First-principles data

- Na5LiB6O12 in C2, element: Li: a learned potential, harmonic, at constant volume, on a structure that the potential relaxed and DFT didn't MLIP harmonic CV(298 K) 382 J/(mol K)
- AgPd2H2 in P3m1: a learned potential, harmonic, at constant volume, on a structure that the potential relaxed and DFT didn't MLIP harmonic CV(298 K) 83.0 J/(mol K)
- YSnGe in Cmcm, element: Sn: a learned potential, harmonic, at constant volume, on a structure that the potential relaxed and DFT didn't MLIP harmonic CV(298 K) 72.0 J/(mol K)
- PbCl2 (lead chloride) in Fm-3m: PET-MAD, harmonic, at constant volume, on a structure that the potential relaxed and DFT didn't MLIP harmonic CV(298 K) 72.9 J/(mol K); vs measured: PbCl2 (Pnma): heat capacity = 76.99 J/(mol K) (298 K)